{"formula": "zinc nickel oxide (Zn2NiO4)", "sg": "P4122", "xc": "r2SCAN meta-GGA", "ΔEf [eV per atom]": -1.35}
{"formula": "manganese aluminum silicide (MnAlSi)", "sg": "I4mm", "xc": "r2SCAN meta-GGA", "hole Fröhlich parameter αh": 0.529, "hole-polaron binding energy Eb [meV]": 31, "effective mass of the hole polaron [mₑ]": 1.4, "mean LO phonon frequency ωLO [meV]": 58}
{"formula": "Cu3Sn(021) with a tantalum diboride (10-11) overlayer", "xc": "r2SCAN+rVV10", "work of separation [J m-2]": 2.21, "shortest film–substrate distance [angstrom]": 2.09, "contact potential difference (CPD) [eV]": -0.0288}
{"formula": "intermetallic ZrRu5Ga4", "sg": "P4/mmm", "xc": "r2SCAN meta-GGA", "ρλ along the worst axis [×10⁻¹⁶ Ω m²]": 17.8, "transport spin polarization [%]": 1}
{"formula": "intermetallic ScTaNb4", "sg": "P-1", "xc": "r2SCAN meta-GGA", "elastic modulus c11 [GPa]": 221, "elastic modulus c12 [GPa]": 101, "elastic modulus c13 [GPa]": 119, "elastic modulus c22 [GPa]": 201, "elastic modulus c23 [GPa]": 115, "elastic modulus c33 [GPa]": 184}
{"formula": "thallium cerium cadmium telluride (TlCeCdTe3)", "sg": "Cmcm", "xc": "r2SCAN+rVV10", "per-atom electron population of the occupied Cd(4d) states": 10, "centroid of the occupied Cd 4d PDOS (E_VBM = 0) [eV]": -9.03, "per-atom electron population of the occupied Te(5s) states": 1.8, "centroid of the occupied Te 5s PDOS (E_VBM = 0) [eV]": -10.87, "per-atom electron population of the occupied Te(5p) states": 4.6, "centroid of the occupied Te 5p PDOS (E_VBM = 0) [eV]": -2.21}
{"formula": "amorphous Ga40O60", "case": "F replacing O, mean value for the sites sampled", "xc": "HSE06 hybrid DFT", "remark": "this method failed its lab check; a learned potential made the glass; often metastable", "(−1/+1) thermodynamic transition level above the valence band edge [eV]": 4.06, "(−1/+1) thermodynamic transition level below the conduction band edge [eV]": -0.28}
{"formula": "Ni6SnGe", "sg": "P4/mmm", "xc": "r2SCAN meta-GGA", "mean Bader charge on nickel atoms [e]": -0.13, "mean Bader charge on tin atoms [e]": 0.59, "mean Bader charge on germanium atoms [e]": 0.21}